Computed values

At the r²SCAN with HSE06 band edges level, W_Al in w-AlN shows an unpaired electron count at charge +3 of 0.00, an unpaired electron count at charge +2 of 1, an unpaired electron count at charge +1 of 2, an unpaired electron count at charge 0 of 1, an unpaired electron count at charge -1 of 0.00 and an unpaired electron count at charge -2 of 1. According to r²SCAN+rVV10 with HSE06 band edges, Cu_i in hexagonal CuSrSb in P63/mmc has an unpaired electron count at charge +1 of 0.00 and an unpaired electron count at charge 0 of 1. According to r²SCAN with HSE06 band edges, As_S in monoclinic RbBS3 in P21/c (crystallographic site 4e, x/a = 0.43, y/b = 0.68, z/c = 0.67) has an unpaired electron count at charge +1 of 0.00, an unpaired electron count at charge 0 of 1 and an unpaired electron count at charge -1 of 0.00. According to r²SCAN with HSE06 band edges, Yb_Na in monoclinic NaSbS2 in C2/c (remark: further charges may be stable) has an unpaired electron count at charge +2 of 1 and an unpaired electron count at charge +1 of 0.00. According to r²SCAN with HSE06 band edges, interstitial O in fergusonite YNbO4 in C2/c has an unpaired electron count at charge +2 of 0.00, an unpaired electron count at charge +1 of 1, an unpaired electron count at charge 0 of 0.00 and an unpaired electron count at charge -2 of 0.00. At the r²SCAN with HSE06 band edges level, Al_Si in monoclinic Ga4SiO8 in C2/m (remark: further charges may be stable) shows an unpaired electron count at charge 0 of 1 and an unpaired electron count at charge -1 of 0.00. At the r²SCAN with HSE06 band edges level, Ni on Cu's site in Ag2CuAsO4 in P1 (remark: further charges may be stable) shows an unpaired electron count at charge +1 of 2.